DFT results

We ran r²SCAN on MgMnScS4 in C2/c, no. 15 and found that its net magnetic moment per formula unit is 0.00 μB. When WCo5 in Cmmm, no. 65 is calculated with r²SCAN (remark: another spin order may be lower), the net magnetic moment per formula unit is 5.62 μB. When Sr4CoO5 in Cmcm, no. 63 is calculated with r²SCAN, the net magnetic moment per formula unit is 0.00 μB. When V2Mn3Al in Cmmm, no. 65 is calculated with r²SCAN (remark: doubtful), the net magnetic moment per formula unit is 4.04 μB.